DFT results

Crystal	Symmetry	Method	Calculated E_gap [eV]
Pd6Si	P4/mmm	OFR2	0.00